Simulation summary

Mn(SO4)2 [R3, #146] was studied in r2SCAN+U, where its bulk over shear modulus equals 1.63, its longitudinal sound speed equals 5.65 km/s, its transverse sound speed equals 3.28 km/s, its mean sound speed equals 3.64 km/s, its Debye temperature equals 469 K and its minimum lattice thermal conductivity equals 1.3 W/(m K). Within r2SCAN+rVV10, MnSbS2Br [C2/m, #12] is found to have a bulk over shear modulus of 1.56, a longitudinal sound speed of 4.09 km/s, a transverse sound speed of 2.40 km/s, a mean sound speed of 2.66 km/s, a Debye temperature of 279 K and a minimum lattice thermal conductivity of 0.61 W/(m K). BiInF6 [R-3, #148] was studied in DFT-r2SCAN, where its bulk over shear modulus equals 0.80, its longitudinal sound speed equals 2.31 km/s, its transverse sound speed equals 1.58 km/s, its mean sound speed equals 1.72 km/s, its Debye temperature equals 200 K and its minimum lattice thermal conductivity equals 0.46 W/(m K). Within DFT-r2SCAN, MoRu5Si4 [P4/mmm, #123] (remark: metallic, and in good metals electrons carry most of the heat) is found to have a bulk over shear modulus of 2.32, a longitudinal sound speed of 6.97 km/s, a transverse sound speed of 3.65 km/s, a mean sound speed of 4.08 km/s, a Debye temperature of 520 K and a minimum lattice thermal conductivity of 1.5 W/(m K). Cu2GaTeS2 [Cc, #9] was studied in DFT-r2SCAN (remark: metallic, and in good metals electrons carry most of the heat), where its bulk over shear modulus equals 2.70, its longitudinal sound speed equals 4.58 km/s, its transverse sound speed equals 2.28 km/s, its mean sound speed equals 2.56 km/s, its Debye temperature equals 278 K and its minimum lattice thermal conductivity equals 0.68 W/(m K). Within DFT-r2SCAN, TaRhP [Pnma] (remark: metallic, and in good metals electrons carry most of the heat) is found to have a bulk over shear modulus of 3.17, a longitudinal sound speed of 5.45 km/s, a transverse sound speed of 2.57 km/s, a mean sound speed of 2.89 km/s, a Debye temperature of 356 K and a minimum lattice thermal conductivity of 1.0 W/(m K). Y2Ni3RuAs4 [P-4m2] was studied in DFT-r2SCAN (remark: metallic, and in good metals electrons carry most of the heat), where its bulk over shear modulus equals 2.72, its longitudinal sound speed equals 5.23 km/s, its transverse sound speed equals 2.60 km/s, its mean sound speed equals 2.91 km/s, its Debye temperature equals 342 K and its minimum lattice thermal conductivity equals 0.90 W/(m K). HgBeS2 [P-4m2, #115] was studied in DFT-r2SCAN, where its bulk over shear modulus equals 2.44, its longitudinal sound speed equals 4.47 km/s, its transverse sound speed equals 2.30 km/s, its mean sound speed equals 2.58 km/s, its Debye temperature equals 285 K and its minimum lattice thermal conductivity equals 0.70 W/(m K). Ca2MgIn [Fm-3m, #225] was studied in DFT-r2SCAN (remark: metallic, and in good metals electrons carry most of the heat), where its bulk over shear modulus equals 1.51, its longitudinal sound speed equals 4.45 km/s, its transverse sound speed equals 2.64 km/s, its mean sound speed equals 2.92 km/s, its Debye temperature equals 283 K and its minimum lattice thermal conductivity equals 0.57 W/(m K). Ba3Pb2(BO3)3Cl [C222_1, #20] was studied in DFT-r2SCAN, where its bulk over shear modulus equals 2.25, its longitudinal sound speed equals 3.89 km/s, its transverse sound speed equals 2.06 km/s, its mean sound speed equals 2.30 km/s, its Debye temperature equals 268 K and its minimum lattice thermal conductivity equals 0.68 W/(m K). vacancy-ordered double perovskite Cs2TeCl6 [Fm-3m, #225] was studied in r2SCAN+rVV10, where its bulk over shear modulus equals 1.79, its longitudinal sound speed equals 2.76 km/s, its transverse sound speed equals 1.56 km/s, its mean sound speed equals 1.74 km/s, its Debye temperature equals 165 K and its minimum lattice thermal conductivity equals 0.33 W/(m K). ScFeCo4 [F-43m, #216] was studied in DFT-r2SCAN (remark: metallic, and in good metals electrons carry most of the heat), where its bulk over shear modulus equals 3.54, its longitudinal sound speed equals 5.57 km/s, its transverse sound speed equals 2.52 km/s, its mean sound speed equals 2.85 km/s, its Debye temperature equals 364 K and its minimum lattice thermal conductivity equals 1.1 W/(m K). Er2OS2 [P21/c] was studied in DFT-r2SCAN, where its bulk over shear modulus equals 2.07, its longitudinal sound speed equals 4.78 km/s, its transverse sound speed equals 2.59 km/s, its mean sound speed equals 2.89 km/s, its Debye temperature equals 325 K and its minimum lattice thermal conductivity equals 0.79 W/(m K). Ba2Zn4In3Ge [P-4m2, #115] was studied in DFT-r2SCAN (remark: metallic, and in good metals electrons carry most of the heat), where its bulk over shear modulus equals 2.49, its longitudinal sound speed equals 3.38 km/s, its transverse sound speed equals 1.73 km/s, its mean sound speed equals 1.94 km/s, its Debye temperature equals 198 K and its minimum lattice thermal conductivity equals 0.45 W/(m K). C5H4N2O4Zn [P2_1/c, #14] was studied in r2SCAN+rVV10, where its bulk over shear modulus equals 2.46, its longitudinal sound speed equals 4.68 km/s, its transverse sound speed equals 2.41 km/s, its mean sound speed equals 2.69 km/s, its Debye temperature equals 375 K and its minimum lattice thermal conductivity equals 1.2 W/(m K). Within DFT-r2SCAN, ScPdAl2 [Cmcm, #63] (remark: metallic, and in good metals electrons carry most of the heat) is found to have a bulk over shear modulus of 1.90, a longitudinal sound speed of 6.25 km/s, a transverse sound speed of 3.47 km/s, a mean sound speed of 3.87 km/s, a Debye temperature of 446 K and a minimum lattice thermal conductivity of 1.1 W/(m K). MgGeP2 [P-4m2, #115] was studied in DFT-r2SCAN, where its bulk over shear modulus equals 2.10, its longitudinal sound speed equals 6.24 km/s, its transverse sound speed equals 3.36 km/s, its mean sound speed equals 3.76 km/s, its Debye temperature equals 399 K and its minimum lattice thermal conductivity equals 0.92 W/(m K). Within DFT-r2SCAN, MgRhSi3 [Imm2, #44] (remark: metallic, and in good metals electrons carry most of the heat) is found to have a bulk over shear modulus of 2.82, a longitudinal sound speed of 6.08 km/s, a transverse sound speed of 2.98 km/s, a mean sound speed of 3.35 km/s, a Debye temperature of 399 K and a minimum lattice thermal conductivity of 1.1 W/(m K). Sm3Ir2Si2 [Cmcm] was studied in DFT-r2SCAN (remark: metallic, and in good metals electrons carry most of the heat), where its bulk over shear modulus equals 2.16, its longitudinal sound speed equals 4.34 km/s, its transverse sound speed equals 2.33 km/s, its mean sound speed equals 2.60 km/s, its Debye temperature equals 281 K and its minimum lattice thermal conductivity equals 0.66 W/(m K). Within DFT-r2SCAN, NaMgF3 [Pm-3m, #221] is found to have a bulk over shear modulus of 1.64, a longitudinal sound speed of 6.98 km/s, a transverse sound speed of 4.05 km/s, a mean sound speed of 4.50 km/s, a Debye temperature of 589 K and a minimum lattice thermal conductivity of 1.6 W/(m K). BaNiRu2O8 [C2/m] was studied in r2SCAN+U, where its bulk over shear modulus equals 2.23, its longitudinal sound speed equals 3.71 km/s, its transverse sound speed equals 1.97 km/s, its mean sound speed equals 2.20 km/s, its Debye temperature equals 263 K and its minimum lattice thermal conductivity equals 0.69 W/(m K). Within DFT-r2SCAN, TbIrGe2 [Immm, #71] (remark: metallic, and in good metals electrons carry most of the heat) is found to have a bulk over shear modulus of 2.18, a longitudinal sound speed of 4.47 km/s, a transverse sound speed of 2.39 km/s, a mean sound speed of 2.67 km/s, a Debye temperature of 298 K and a minimum lattice thermal conductivity of 0.72 W/(m K). Ba3LaB24 [P4/mmm, #123] was studied in DFT-r2SCAN (remark: metallic, and in good metals electrons carry most of the heat), where its bulk over shear modulus equals 1.12, its longitudinal sound speed equals 8.84 km/s, its transverse sound speed equals 5.64 km/s, its mean sound speed equals 6.20 km/s, its Debye temperature equals 834 K and its minimum lattice thermal conductivity equals 2.3 W/(m K). Co5Ni4Ir [P1, #1] was studied in DFT-r2SCAN (remark: metallic, and in good metals electrons carry most of the heat), where its bulk over shear modulus equals 2.48, its longitudinal sound speed equals 5.73 km/s, its transverse sound speed equals 2.93 km/s, its mean sound speed equals 3.29 km/s, its Debye temperature equals 439 K and its minimum lattice thermal conductivity equals 1.3 W/(m K). Within r2SCAN+rVV10, SrCaS2 [R-3m] is found to have a bulk over shear modulus of 1.48, a longitudinal sound speed of 5.90 km/s, a transverse sound speed of 3.52 km/s, a mean sound speed of 3.89 km/s, a Debye temperature of 396 K and a minimum lattice thermal conductivity of 0.84 W/(m K). Within DFT-r2SCAN, TaMnB3 [Cmcm, #63] (remark: metallic, and in good metals electrons carry most of the heat) is found to have a bulk over shear modulus of 1.22, a longitudinal sound speed of 7.46 km/s, a transverse sound speed of 4.67 km/s, a mean sound speed of 5.15 km/s, a Debye temperature of 739 K and a minimum lattice thermal conductivity of 2.2 W/(m K). Pd2Pt2In [C2/c, #15] was studied in DFT-r2SCAN (remark: metallic, and in good metals electrons carry most of the heat), where its bulk over shear modulus equals 4.05, its longitudinal sound speed equals 4.15 km/s, its transverse sound speed equals 1.79 km/s, its mean sound speed equals 2.02 km/s, its Debye temperature equals 239 K and its minimum lattice thermal conductivity equals 0.68 W/(m K). Within DFT-r2SCAN, Sr4Ge3Si [Pmm2] (remark: metallic, and in good metals electrons carry most of the heat) is found to have a bulk over shear modulus of 1.37, a longitudinal sound speed of 4.43 km/s, a transverse sound speed of 2.69 km/s, a mean sound speed of 2.98 km/s, a Debye temperature of 290 K and a minimum lattice thermal conductivity of 0.59 W/(m K). Within DFT-r2SCAN, CsMgPO4 [P2_1/c, #14] is found to have a bulk over shear modulus of 2.40, a longitudinal sound speed of 4.26 km/s, a transverse sound speed of 2.20 km/s, a mean sound speed of 2.47 km/s, a Debye temperature of 285 K and a minimum lattice thermal conductivity of 0.73 W/(m K). Nb2Co12P7 [P-6] was studied in DFT-r2SCAN (remark: metallic, and in good metals electrons carry most of the heat), where its bulk over shear modulus equals 2.17, its longitudinal sound speed equals 7.04 km/s, its transverse sound speed equals 3.76 km/s, its mean sound speed equals 4.20 km/s, its Debye temperature equals 559 K and its minimum lattice thermal conductivity equals 1.6 W/(m K). Within r2SCAN+rVV10, NH4Li(H2PO4)2 [P2_1/c, #14] is found to have a bulk over shear modulus of 2.21, a longitudinal sound speed of 5.27 km/s, a transverse sound speed of 2.80 km/s, a mean sound speed of 3.13 km/s, a Debye temperature of 451 K and a minimum lattice thermal conductivity of 1.4 W/(m K). Within DFT-r2SCAN, V2W3 [P-1, #2] (remark: metallic, and in good metals electrons carry most of the heat) is found to have a bulk over shear modulus of 2.85, a longitudinal sound speed of 5.20 km/s, a transverse sound speed of 2.54 km/s, a mean sound speed of 2.85 km/s, a Debye temperature of 346 K and a minimum lattice thermal conductivity of 0.95 W/(m K).